Calculations on L10 FeNi with HISS yield a magnetic moment per formula unit of 3.77 μB.
With rVV10, we obtain for S₃SeSnV (P3m1) (remark: another spin order may be lower) a magnetic moment per formula unit of 1.03 μB.
With PBEsol, we obtain for the lanthanum nickel aluminum oxide La₂NiAlO₆ (P4/mmm) a magnetic moment per formula unit of 0.18 μB.
Calculations on the zinc beryllium telluride ZnBe₂Te₃ (P6₃/mmc) with r2SCAN+rVV10 yield a magnetic moment per formula unit of 0.00 μB.
Calculations on the rubidium strontium zinc fluoride Rb₂SrZn₃F₁₂ (R3̄m) with r2SCAN yield a magnetic moment per formula unit of 2.00 μB.
With r2SCAN, we obtain for the lanthanum magnesium manganese silicide LaMgMnSi₂ (I4̄m2) a magnetic moment per formula unit of 3.57 μB.
With r2SCAN, we obtain for intermetallic Ba₂Pt₃Zn₁₄ (R3̄m) a magnetic moment per formula unit of 0.00 μB.
Calculations on the zirconium chloride ZrCl₄ (Cmmm) with r2SCAN+D4 yield a magnetic moment per formula unit of 0.00 μB.
With r2SCAN, we obtain for the barium rhodium silicide BaRhSi (P4/nmm) (remark: the magnetic order is undecided) a magnetic moment per formula unit of 0.35 μB.
With r2SCAN+rVV10, we obtain for Pb2ZnWO6 (I4mm) a magnetic moment per formula unit of 0.00 μB.
Calculations on La4P3Se (Pm-3m) with r2SCAN+rVV10 yield a magnetic moment per formula unit of 0.00 μB.
With optB86b-vdW, we obtain for AlGdO₃ perovskite (Pnma) (remark: in its own antiferromagnetic order) a magnetic moment per formula unit of 0.00 μB.
With r2SCANh, we obtain for BInMg₁₅P₃₂Sn₁₅ (P1) a magnetic moment per formula unit of 0.00 μB.
With r2SCAN, we obtain for the tin tungsten oxide SnW₃O₉ (P6/mmm) a magnetic moment per formula unit of 0.00 μB.
Calculations on the hafnium molybdenum boride HfMoB₄ (Immm) with r2SCAN yield a magnetic moment per formula unit of 0.00 μB.
With r2SCAN+U, we obtain for the nickel indium oxide NiIn₂O₅ (C2/m) a magnetic moment per formula unit of 0.00 μB.
Calculations on the manganese tungsten oxide Mn₃WO₆ (R3̄) with r2SCAN+rVV10 (remark: not the ground state) yield a magnetic moment per formula unit of 15.0 μB.
With vdW-DF2, we obtain for Fe₄O₁₃Sb₅ (P1̄) (remark: not the ground state) a magnetic moment per formula unit of 19.00 μB.
Calculations on the silver cobalt oxide AgCo₇O₈ (R3̄m) with PW91 yield a magnetic moment per formula unit of 0.31 μB.
Calculations on intermetallic USn (P4/mmm) with LDA (remark: another spin order may be lower) yield a magnetic moment per formula unit of 1.94 μB.
With r2SCAN, we obtain for cuprospinel (CuFe₂O₄) (remark: the magnetic order is undecided) a magnetic moment per formula unit of 1.00 μB.
Calculations on Ba5Tl2Pb (I4/mcm) with r2SCAN+rVV10 yield a magnetic moment per formula unit of 1.65 μB.
Calculations on Heusler TiCo2Mn (Fm-3m) with optB88-vdW yield a magnetic moment per formula unit of 4.95 μB.
With r2SCAN+U, we obtain for Sr8Cu7BeF32 (Immm) (remark: the magnetic order is undecided) a magnetic moment per formula unit of 1.00 μB.